Ni7Zn2Ga3 in Fmmm; r²SCAN; unscreened plasma energy of free electrons: 4.98 eV; least unscreened plasma energy over polarisations: 3.80 eV; lowest plasmon: 16.34 eV; plasmonic quality −ε1/ε2 at 633 nm: 0.56; sunlight absorbed by an opaque piece: 38 %; daylight through a 10 nm film: 35 %
La4PTe3 in R-3m; r²SCAN+rVV10; unscreened plasma energy of free electrons: 3.30 eV; least unscreened plasma energy over polarisations: 2.61 eV; lowest plasmon: 10.49 eV; sunlight absorbed by an opaque piece: 58 %; daylight through a 10 nm film: 72 %; width of hyperbolic range: 0.00 eV
Y2AuAl in Amm2; r²SCAN; unscreened plasma energy of free electrons: 3.29 eV; least unscreened plasma energy over polarisations: 2.28 eV; lowest plasmon: 12.72 eV; plasmonic quality −ε1/ε2 at 633 nm: 0.41; sunlight absorbed by an opaque piece: 42 %; daylight through a 10 nm film: 37 %
Mg2Ir3Ge2 in R-3m; r²SCAN; unscreened plasma energy of free electrons: 5.04 eV; least unscreened plasma energy over polarisations: 2.21 eV; lowest plasmon: 20.02 eV; sunlight absorbed by an opaque piece: 44 %; daylight through a 10 nm film: 25 %; width of hyperbolic range: 0.11 eV
Mg8Ag6In in R-3; r²SCAN; unscreened plasma energy of free electrons: 5.54 eV; least unscreened plasma energy over polarisations: 5.48 eV; lowest plasmon: 8.80 eV; plasmonic quality −ε1/ε2 at 633 nm: 0.91; sunlight absorbed by an opaque piece: 26 %; daylight through a 10 nm film: 30 %
BaPd2Au in R-3m; r²SCAN; unscreened plasma energy of free electrons: 5.17 eV; least unscreened plasma energy over polarisations: 2.53 eV; lowest plasmon: 20.17 eV; sunlight absorbed by an opaque piece: 47 %; width of hyperbolic range: 0.24 eV
Ba2Pd3In4Sn in P-4m2; r²SCAN; unscreened plasma energy of free electrons: 3.68 eV; least unscreened plasma energy over polarisations: 1.92 eV; lowest plasmon: 10.80 eV; plasmonic quality −ε1/ε2 at 633 nm: 0.79; sunlight absorbed by an opaque piece: 37 %; daylight through a 10 nm film: 36 %
Mg2Pd4InSn in R-3m; r²SCAN; unscreened plasma energy of free electrons: 6.79 eV; least unscreened plasma energy over polarisations: 6.12 eV; lowest plasmon: 11.97 eV; plasmonic quality −ε1/ε2 at 633 nm: 2.4; sunlight absorbed by an opaque piece: 26 %; daylight through a 10 nm film: 68 %
Pd6Ag5As in Immm; r²SCAN; unscreened plasma energy of free electrons: 4.33 eV; least unscreened plasma energy over polarisations: 3.94 eV; plasmonic quality −ε1/ε2 at 633 nm: 0.47; sunlight absorbed by an opaque piece: 36 %; daylight through a 10 nm film: 30 %; width of hyperbolic range: 0.00 eV
Mg2Au5Ga in I4/mmm; r²SCAN; unscreened plasma energy of free electrons: 7.22 eV; least unscreened plasma energy over polarisations: 6.69 eV; plasmonic quality −ε1/ε2 at 633 nm: 1.8; sunlight absorbed by an opaque piece: 20 %; daylight through a 10 nm film: 28 %; width of hyperbolic range: 0.00 eV
HfZr3C2S2 in P3m1; r²SCAN; unscreened plasma energy of free electrons: 3.26 eV; least unscreened plasma energy over polarisations: 2.37 eV; lowest plasmon: 21.00 eV; plasmonic quality −ε1/ε2 at 633 nm: 0.05; sunlight absorbed by an opaque piece: 46 %; daylight through a 10 nm film: 40 %
LaPt3P in I4mm; r²SCAN; unscreened plasma energy of free electrons: 3.70 eV; least unscreened plasma energy over polarisations: 3.59 eV; lowest plasmon: 14.46 eV; plasmonic quality −ε1/ε2 at 633 nm: 0.08; sunlight absorbed by an opaque piece: 46 %; daylight through a 10 nm film: 35 %
Sc4MgRhIr2 in R-3m; r²SCAN; unscreened plasma energy of free electrons: 3.56 eV; least unscreened plasma energy over polarisations: 3.30 eV; lowest plasmon: 13.59 eV; plasmonic quality −ε1/ε2 at 633 nm: 0.30; sunlight absorbed by an opaque piece: 45 %; daylight through a 10 nm film: 36 %
La2ScIr4Sb3 in P-4m2; r²SCAN; unscreened plasma energy of free electrons: 2.32 eV; lowest plasmon: 14.49 eV; sunlight absorbed by an opaque piece: 54 %; daylight through a 10 nm film: 28 %; width of hyperbolic range: 0.00 eV; mean interband ε2 from 800 to 2500 nm: 22
ScHf2Ni4Ge4 in Immm; r²SCAN; unscreened plasma energy of free electrons: 2.41 eV; least unscreened plasma energy over polarisations: 1.78 eV; lowest plasmon: 17.88 eV; sunlight absorbed by an opaque piece: 49 %; daylight through a 10 nm film: 23 %; width of hyperbolic range: 0.00 eV
La6As2TeS3 in C2/m; r²SCAN+rVV10; unscreened plasma energy of free electrons: 3.24 eV; least unscreened plasma energy over polarisations: 2.95 eV; lowest plasmon: 1.67 eV; width of clear window above plasmon: 0.00 eV; sunlight absorbed by an opaque piece: 55 %; daylight through a 10 nm film: 71 %
MgHfPdPt in F-43m; r²SCAN; unscreened plasma energy of free electrons: 5.89 eV; lowest plasmon: 12.09 eV; plasmonic quality −ε1/ε2 at 633 nm: 1.0; sunlight absorbed by an opaque piece: 34 %; daylight through a 10 nm film: 55 %; mean interband ε2 from 800 to 2500 nm: 42
AgAu6Bi in P4/mmm; r²SCAN; unscreened plasma energy of free electrons: 5.81 eV; least unscreened plasma energy over polarisations: 5.59 eV; plasmonic quality −ε1/ε2 at 633 nm: 1.0; sunlight absorbed by an opaque piece: 28 %; daylight through a 10 nm film: 27 %; width of hyperbolic range: 0.00 eV
Sc2IrGe2 in P4/mbm; r²SCAN; unscreened plasma energy of free electrons: 3.30 eV; least unscreened plasma energy over polarisations: 2.91 eV; lowest plasmon: 16.36 eV; sunlight absorbed by an opaque piece: 53 %; daylight through a 10 nm film: 28 %; width of hyperbolic range: 0.00 eV
Co3Ir in Pmm2; r²SCAN; unscreened plasma energy of free electrons: 5.58 eV; least unscreened plasma energy over polarisations: 5.12 eV; lowest plasmon: 20.91 eV; plasmonic quality −ε1/ε2 at 633 nm: 0.24; sunlight absorbed by an opaque piece: 32 %; daylight through a 10 nm film: 12 %
Ca2Pd12Si7 in P-3; r²SCAN; unscreened plasma energy of free electrons: 2.82 eV; least unscreened plasma energy over polarisations: 2.42 eV; lowest plasmon: 16.93 eV; plasmonic quality −ε1/ε2 at 633 nm: 0.23; sunlight absorbed by an opaque piece: 40 %; daylight through a 10 nm film: 29 %
Ba3Zn2In in P4/mmm; r²SCAN; unscreened plasma energy of free electrons: 4.15 eV; least unscreened plasma energy over polarisations: 3.83 eV; lowest plasmon: 8.58 eV; plasmonic quality −ε1/ε2 at 633 nm: 0.52; sunlight absorbed by an opaque piece: 36 %; daylight through a 10 nm film: 35 %
Th2OsPt3Si4 in P-4m2; r²SCAN; unscreened plasma energy of free electrons: 3.48 eV; least unscreened plasma energy over polarisations: 2.34 eV; lowest plasmon: 17.85 eV; sunlight absorbed by an opaque piece: 51 %; daylight through a 10 nm film: 21 %; width of hyperbolic range: 0.00 eV
HfPdSi in P-62m; r²SCAN; unscreened plasma energy of free electrons: 1.61 eV; least unscreened plasma energy over polarisations: 1.35 eV; lowest plasmon: 17.71 eV; sunlight absorbed by an opaque piece: 49 %; daylight through a 10 nm film: 26 %; width of hyperbolic range: 0.00 eV